At the r2SCAN level, Re₃S₄Cl [P2₁/c, No. 14] shows a mean Bader atomic volume of rhenium of 13.3 Å3, a mean Bader atomic volume of sulfur of 26.2 Å3 and a mean Bader atomic volume of chlorine of 29.1 Å3. According to r2SCAN+U, silver magnesium manganese oxide (Ag₂MgMnO₄) [P2/m, No. 10] (at 300 K) has a frequency at which the normalised accumulated lattice thermal conductivity for 100 nm crystallites reaches 50% of 144 cm⁻¹ and a frequency at which the normalised accumulated lattice thermal conductivity for 100 nm crystallites reaches 90% of 335 cm⁻¹. At the HSE06 level, BaGaBO4 [Pnma] (on the lattice of PbGaBO4) shows a computed band gap of 5.16 eV. According to r2SCAN, Mo5NiRh6 [Immm] has an unscreened free-electron (Drude) plasma energy of 3.94 eV, a minimum unscreened ħω_p over polarizations of 3.19 eV, a lowest plasmon energy of 9.96 eV, a localised surface plasmon Q factor (−ε_1/ε_2) for 633 nm light of 0.23, an α_s (opaque sample) of 29 % and a daylight transmittance of a 10 nm film of 9 %. According to PBEsol, CdZn₃Se₂Te₂ [Pmm2, No. 25] has a shear sound speed (polycrystalline) of 1.971 km s⁻¹ and a θ_D from elastic constants of 220.5 K. According to r2SCAN, 6H-BaTcO3 [P63/mmc] (at 300 K) has a κ_ph ∥ a of 5.6 W/(m K), a lattice thermal conductivity along the b axis of 5.6 W/(m K) and a phonon thermal conductivity parallel to c of 5.0 W/(m K). According to r2SCAN+rVV10, tetragonal K₂MgH₄(001) grown on trigonal La₂O₃(0001) has an interfacial work of separation of 0.312 J/m², a shortest film–substrate distance of 2.76 Å and an interface dipole potential step ΔV of -0.692 eV. At the r2SCAN level, Ce₂Au₂SiGe [P3m1, No. 156] (1 + 1 superlattice) shows a computed band gap of 0.00 eV.